Calculated properties

| compound | space group | method | result |
|---|---|---|---|
| Cs$_4$Na$_2$BiP | P$\bar{6}$m2 | r²SCAN shifted to the HSE06 gap+SOC | calculated E$_{onset}$ − E$_g$ 0.46 eV; direct absorption edge (α = 10 μm⁻¹) 1.44 eV; direct optical absorption coefficient α at λ = 589 nm 33 per μm; ideal solar cell efficiency η (thickness L = 0.5 μm, direct absorption) 6.2 % |
| Sr$_3$Cu$_2$Fe$_2$O$_5$Se$_2$ | I4/mmm | r²SCAN shifted to the HSE06 gap | calculated E$_{onset}$ − E$_g$ 0.21 eV; direct absorption edge (α = 10 μm⁻¹) 3.45 eV; direct optical absorption coefficient α at λ = 589 nm 0.79 per μm; ideal solar cell efficiency η (thickness L = 0.5 μm, direct absorption) 18.1 % |
| C$_{14}$H$_{10}$ClN$_3$Pt | C2/c | r²SCAN+rVV10 shifted to the HSE06 gap | calculated E$_{onset}$ − E$_g$ 0.03 eV; direct absorption edge (α = 10 μm⁻¹) 2.69 eV; direct optical absorption coefficient α at λ = 589 nm 0.00 per μm; ideal solar cell efficiency η (thickness L = 0.5 μm, direct absorption) 8.3 % |
| Rb$_2$KAgF$_5$ | C2/m | r²SCAN shifted to the HSE06 gap | calculated E$_{onset}$ − E$_g$ 0.59 eV; direct absorption edge (α = 10 μm⁻¹) 2.56 eV; direct optical absorption coefficient α at λ = 589 nm 0.037 per μm; ideal solar cell efficiency η (thickness L = 0.5 μm, direct absorption) 10.0 % |
| Ca$_6$Bi$_2$AsP | P2$_1$/c | r²SCAN+rVV10 shifted to the HSE06 gap | calculated E$_{onset}$ − E$_g$ 0.16 eV; direct absorption edge (α = 10 μm⁻¹) 2.09 eV; direct optical absorption coefficient α at λ = 589 nm 11 per μm; ideal solar cell efficiency η (thickness L = 0.5 μm, direct absorption) 28.4 % |
| Rb$_2$CdPH | P2$_1$/m | r²SCAN+rVV10 shifted to the HSE06 gap | calculated E$_{onset}$ − E$_g$ 0.20 eV; direct absorption edge (α = 10 μm⁻¹) 2.69 eV; direct optical absorption coefficient α at λ = 589 nm 0.00 per μm; ideal solar cell efficiency η (thickness L = 0.5 μm, direct absorption) 10.9 % |
| Na2AgU2Se6 | C2/m | r²SCAN+rVV10 shifted to the HSE06 gap | calculated E$_{onset}$ − E$_g$ 0.00 eV; direct optical absorption coefficient α at λ = 589 nm 8.1 per μm; ideal solar cell efficiency η (thickness L = 0.5 μm, direct absorption) 14.6 % |
| RbKPtC$_2$ | P3m1 | r²SCAN shifted to the HSE06 gap | calculated E$_{onset}$ − E$_g$ 0.02 eV; direct absorption edge (α = 10 μm⁻¹) 1.78 eV; ideal solar cell efficiency η (thickness L = 0.5 μm, direct absorption) 28.1 % |
| NbSeBr$_3$ | P2/c | r²SCAN+rVV10 shifted to the HSE06 gap | calculated E$_{onset}$ − E$_g$ 0.29 eV; direct absorption edge (α = 10 μm⁻¹) 2.88 eV; direct optical absorption coefficient α at λ = 589 nm 3.6 per μm; ideal solar cell efficiency η (thickness L = 0.5 μm, direct absorption) 15.6 % |
| AgScZrS4 | Imma | r²SCAN shifted to the HSE06 gap | calculated E$_{onset}$ − E$_g$ 0.15 eV; direct absorption edge (α = 10 μm⁻¹) 2.74 eV; direct optical absorption coefficient α at λ = 589 nm 3.8 per μm; ideal solar cell efficiency η (thickness L = 0.5 μm, direct absorption) 27.7 % |
| Cs4AmF10 | C2/m | r²SCAN shifted to the HSE06 gap | calculated E$_{onset}$ − E$_g$ 0.80 eV; direct absorption edge (α = 10 μm⁻¹) 3.42 eV; direct optical absorption coefficient α at λ = 589 nm 0.00 per μm; ideal solar cell efficiency η (thickness L = 0.5 μm, direct absorption) 3.7 % |
| TlAg(SO$_4$)$_2$ | C2/m | r²SCAN shifted to the HSE06 gap | calculated E$_{onset}$ − E$_g$ 0.31 eV; direct absorption edge (α = 10 μm⁻¹) 2.97 eV; direct optical absorption coefficient α at λ = 589 nm 0.00 per μm; ideal solar cell efficiency η (thickness L = 0.5 μm, direct absorption) 6.4 % |
| HgScBr$_3$ | R$\bar{3}$ | r²SCAN+rVV10 shifted to the HSE06 gap | calculated E$_{onset}$ − E$_g$ 0.64 eV; direct absorption edge (α = 10 μm⁻¹) 4.12 eV; direct optical absorption coefficient α at λ = 589 nm 0.00 per μm; ideal solar cell efficiency η (thickness L = 0.5 μm, direct absorption) 9.2 % |
| BaPdRhO6 | P312 | r²SCAN shifted to the HSE06 gap | calculated E$_{onset}$ − E$_g$ 0.22 eV; direct absorption edge (α = 10 μm⁻¹) 1.53 eV; direct optical absorption coefficient α at λ = 589 nm 28 per μm; ideal solar cell efficiency η (thickness L = 0.5 μm, direct absorption) 25.3 % |
| AgVICl$_6$ | P1 | r²SCAN+rVV10 shifted to the HSE06 gap | calculated E$_{onset}$ − E$_g$ 0.12 eV; direct absorption edge (α = 10 μm⁻¹) 2.66 eV; direct optical absorption coefficient α at λ = 589 nm 4.4 per μm; ideal solar cell efficiency η (thickness L = 0.5 μm, direct absorption) 21.1 % |
| CuCoFeF$_6$ | P4$_2$nm | r²SCAN+U shifted to the HSE06 gap | calculated E$_{onset}$ − E$_g$ 0.01 eV; direct absorption edge (α = 10 μm⁻¹) 1.34 eV; direct optical absorption coefficient α at λ = 589 nm 2.1 per μm; ideal solar cell efficiency η (thickness L = 0.5 μm, direct absorption) 21.6 % |